DFT results

[r2SCAN] SnP2O6 [C2/c, monoclinic]: E above hull = 69 meV/atom, E_coh = 5.08 eV/atom, theoretical density = 3.10 g/cm³, SOC-corrected formation energy = -2.063 eV/atom; vs expt.: SnP2O6 (amorphous): density = 3.38 g/cm³ (296 K)
[r2SCAN+U+rVV10] FeSnF6·6H2O [R-3, rhombohedral]: Fe 3d orbital occupancy per atom = 6.2, mean energy of the filled iron 3d states measured from the valence band edge = -3.10 eV, Sn 5s orbital occupancy per atom = 0.5, mean energy of the filled tin 5s states measured from the valence band edge = -9.63 eV, Sn 5p orbital occupancy per atom = 0.7, mean energy of the filled tin 5p states measured from the valence band edge = -7.14 eV
[HSE06] NbFeAs [F-43m]: calculated bandgap energy = 1.35 eV
[r2SCAN] Y3AuC [Pnma, orthorhombic]: DOS at the Fermi level = 0.80 per eV per atom